Compound & Symmetry & Theory & net spin moment [Bohr magnetons per atom] \\
\hline
rhombohedral LiBe3F7 & R3, No. 146 & DFT-PBE & 0.0 \\
orthorhombic La3Co2Os6B6 & Fmmm, No. 69 & DFT (r2SCAN) & 0.0 \\
tetragonal LiLaSb2 & P4/nmm, No. 129 & DFT-PBE & 0.0 \\
monoclinic RbUO3Cl & P21/m, No. 11 & DFT (r2SCAN) & 0.0 \\
tetragonal Rb2AgCoCl6 & P4/mmm, No. 123 & r2SCAN+U+rVV10 & 0.0 \\
hexagonal Li2Pd & P6/mmm, No. 191 & DFT (r2SCAN) & 0.0 \\
Ta2WOs & Fm-3m & DFT (r2SCAN) & 0.0 \\
tetragonal LiReO4 & I-4, No. 82 & optB86b-vdW & 0.0 \\